PET-OMat-S (machine-learned potential) predicts that K₂LiTe₃ [Cmcm, orthorhombic] has a unit cell volume (Z = 4) of 876.3 Å³ and a volume per atom of 36.51 Å³.

r2SCAN gives MgPd4Cu4 [I4/mmm] a unit cell volume of 244.6 Å³, a number of atoms in the cell of 18 and a volume per atom of 13.59 Å³.